r2SCAN meta-GGA predicts that YCoAl [Pnma] has a 11 component of the elastic stiffness tensor in Voigt notation of 146 GPa, a 12 component of the elastic stiffness tensor in Voigt notation of 60.7 GPa, a 13 component of the elastic stiffness tensor in Voigt notation of 43.5 GPa, a 22 component of the elastic stiffness tensor in Voigt notation of 120 GPa, a 23 component of the elastic stiffness tensor in Voigt notation of 66.7 GPa and a 33 component of the elastic stiffness tensor in Voigt notation of 134 GPa.
r2SCAN meta-GGA gives LiSr2SiO4F [P21/m] an energy above the ground-state hull of 5 meV/atom, a cohesion energy of 5.72 eV atom⁻¹ and a mass density of 4.30 g/cm^3.
DFT (PBEsol) gives Mo5RuRhAl [Pmm2] a ρ(300 K) of 47.5 uOhm cm.
r2SCAN meta-GGA predicts that Ti4MoRh3 [I4/mmm] has a modulus of the molybdenum nuclear quadrupole coupling e²Qq/h of 0.458 MHz and a highest NQR transition frequency for Mo of 0.137 MHz.
r2SCAN meta-GGA gives La2Pd9Al16 [Immm] a plasma frequency of 4.22 eV, an rms Fermi velocity ⟨v_F²⟩^(1/2) of 6.76 ×10⁵ m/s, a product of electrical resistivity ρ and carrier mean free path λ of 19.5 ×10⁻¹⁶ Ω m², a minimum plasma energy ħω_p of 2.55 eV, a maximum plasma frequency of 5.91 eV and a ρλ along the most favorable axis of 10.4 ×10⁻¹⁶ Ω m².
r2SCAN meta-GGA gives the (1 0 1) surface plane of β-CdP2 [P43212] (terminated by Cd (out of CdP), with P (out of CdP) and P beneath) a surface energy σ of 0.73 J/m².
HSE06 hybrid DFT predicts that TlPbZrTaO6 [Pmn21] has a magnetic moment of 0.00 μB/atom.
r2SCAN meta-GGA gives In2AlGa5P6As2 [Pm] an average nearest-neighbor distance at the 4-coordinate As site of 2.444 angstrom.
r2SCAN meta-GGA gives arsenopyrite-type FeAsTe an rms atomic displacement of iron per Cartesian direction at 298 K of 0.056 angstrom, an rms atomic displacement of arsenic per Cartesian direction at 298 K of 0.062 angstrom and an rms atomic displacement of tellurium per Cartesian direction at 298 K of 0.060 angstrom.
r2SCAN+U gives spinel MnFe2O4 a bulk modulus K of 172 GPa. Experimentally, MnFe2O4 (Fd-3m) has a bulk modulus of 185 GPa (spinel).
r2SCAN meta-GGA gives BaSrZn2Si2 [P-3m1] an ε″ (interband, 3 eV) of 10 and an ε″ (interband, 5 eV) of 7.2.
r2SCAN with spin–orbit coupling predicts that holes in Ba2MgP2 [Ibam] (remark: The undoped crystal's own electrons and holes change the coefficient by 10 μV/K or more up to 10¹⁸ per cm³ at 900 K, and the second set's often at heavier doping and lower temperature too. Those values hang on the gap, and on giving electrons and holes the same relaxation time. r2SCAN usually makes a gap too narrow. HSE06 gives these bands a gap of 1.27 eV) has a Seebeck coefficient α for a doping density of 1e+18/cm³ at 900 K of 568 μV/K, a Seebeck coefficient α for a doping density of 1e+19/cm³ at 900 K of 484 μV/K, a Seebeck coefficient α for a doping density of 1e+20/cm³ at 900 K of 298 μV/K and a Seebeck coefficient α for a doping density of 1e+21/cm³ at 900 K of 141 μV/K.
r2SCAN meta-GGA predicts that MnNiRhSn [F-43m] has a Mn atomic magnetic moment μ(Mn) of 3.96 μ_B, a Ni atomic magnetic moment μ(Ni) of 0.57 μ_B and a Rh atomic magnetic moment μ(Rh) of 0.43 μ_B.
DFT-LDA gives Mn2CoAl3 [P4/mmm] (+3% biaxial strain in the (001) plane) an E_strain of 14.38 meV/atom and an average in-plane stress (σxx + σyy)/2 (tensile > 0) of 5.665 GPa.
HSE06+D3 predicts that Sb2TeSe2 [R-3m] has a computed direct gap Eg^dir of 0.52 eV, a mass density of 6.53 g/cm^3 and an energy relative to the most stable decomposition products of 46 meV/atom.
r2SCAN meta-GGA predicts that Ni6Be5B [Cmmm] has a magnetic moment of 0.10 μB/atom.